Q: What does r²SCAN+rVV10 give for rhombohedral SnGa2Br6 (R3)?
A: The computed least direct gap is 2.68 eV and the computed band gap with spin-orbit coupling is 2.62 eV.

Q: What does r²SCAN give for tetragonal InZn2Sc (P4/mmm)?
A: The interband ε2 (3 eV) is 13 and the interband ε2 (5 eV) is 10.